Formula, Symmetry, Functional, Result
ScSiTe, P4/nmm, r2SCAN, cell volume (6 atoms) 129.1 Å³
TaSn2ScO6, P4/mmm, PBEsol, cell volume 131.2 Å³; number of atoms in the cell 10
UTa5Si3, C222, PBE, cell volume 608.8 Å³; number of atoms in the cell 36
PbAl2TiO6, I-42m, PBEsol, cell volume (Z = 2) 199.8 Å³; volume per atom 9.990 Å³
SnPbPt10Si2, Pmmm, PET-OMAD-S (machine-learned potential), cell volume 223.2 Å³; number of atoms in the cell 14
Zn3Sb2, P-42_1m, r2SCAN, cell volume 233.0 Å³; number of formula units Z 2
Pb6OS5, C2/m, SevenNet-0 (machine-learned potential), cell volume (24 atoms) 627.4 Å³
PdLaP, I4_1md, PBEsol, cell volume (Z = 4) 246.6 Å³